Computed values

Q: What does OFR2 give for cubic aluminum monotelluride (No. 225)?
A: The unit cell volume is 194.6 Å³ and the number of atoms in the cell is 8.

Task: estimate the PBEsol result for orthorhombic Pb$_2$MnVO$_6$ (No. 25).
Answer: unit-cell volume 118.8 Å³ and number of formula units Z 1

Q: What does LDA give for zinc blende mercuric selenide (No. 216)?
A: The conventional cell volume (8 atoms) is 226.8 Å³.

Task: estimate the r²SCAN+SOC result for tetragonal Zr$_4$CN$_2$ (No. 139).
Answer: cell volume 198.9 Å³ and number of atoms in the cell 14

Task: estimate the r2SCAN result for K2NiS2 (Immm).
Answer: unit cell volume (Z = 2) 226.4 Å³ and volume per atom 22.64 Å³

Q: What does PET-OMat-S (machine-learned potential) give for orthorhombic Li$_2$MgBrCl$_3$ (No. 38)?
A: The unit cell volume is 293.9 Å³, the number of atoms in the cell is 14 and the volume per atom is 20.99 Å³.

Q: What does PBEsol give for trigonal caesium hexafluorotitanate (No. 164)?
A: The cell volume V (9 atoms) is 164.4 Å³.

Task: estimate the PBEsol result for TaMoN (P4/nmm).
Answer: unit-cell volume 72.99 Å³, number of formula units Z 2 and volume per atom 12.16 Å³